Simulation summary

r²SCAN predicts that the rock-salt gallium monophosphide(001) surface (t<sub>film</sub> = 7.6 Å) has a vacuum work function of 5.10 eV. As measured, GaP (F-43m) has a work function of 4.7 eV.
r²SCAN predicts that the tetragonal SrPdSnGe<sub>2</sub>(001) surface (I4mm) (terminated by a half layer of Sr, with Pd beneath) has a vacuum work function of 2.01 eV.
BEEF-vdW predicts that the cubic VRuIrGa(110) surface (F-43m) (t<sub>film</sub> = 4.2 Å) has a vacuum work function of 4.86 eV.
r²SCAN gives the (0001) surface of Cu (R-3m) (ending in Cu over Cu) a vacuum work function of 4.85 eV. Experiment gives Cu (Fm-3m) a work function of 4.65 eV (clean metal electrode).
r²SCAN predicts that the monoclinic Ni<sub>4</sub>Au<sub>2</sub>Si<sub>7</sub>(40-1) surface (C2/m) (ISPIN = 1) has a vacuum work function of 4.78 eV.
r²SCAN predicts that the monoclinic Sc<sub>2</sub>HfP<sub>3</sub>(010) surface (C2/m) (Sc<sub>2</sub>P<sub>2</sub>-terminated, with ScHfP<sub>2</sub> beneath) has a vacuum work function of 3.78 eV.
r²SCAN gives the rhombohedral Co<sub>3</sub>Sn<sub>2</sub>S<sub>2</sub>(01-12) surface (R-3m) (S-terminated, with 2 Co beneath) a vacuum work function of 5.16 eV.
GGA-PBEsol gives the tetragonal Co<sub>2</sub>Be(111) surface (I4/mcm) a vacuum work function of 4.70 eV.
r²SCAN predicts that the tetragonal LaRh<sub>2</sub>B<sub>2</sub>C(112) surface (I4/mmm) has a vacuum work function of 3.89 eV.
r²SCAN gives the (10-11) surface of HfNbC2 (R-3m) (ending in half a plane of Hf over C) a vacuum work function of 2.45 eV.
r²SCAN gives the CeMg2Si2-type BaPd<sub>2</sub>As<sub>2</sub>(001) surface a vacuum work function of 1.97 eV.
r²SCAN predicts that the (10-10) surface of Ba5Ga2Al3Sn (P-6m2) (ending in half a plane of Ba over Al) has a vacuum work function of 2.19 eV.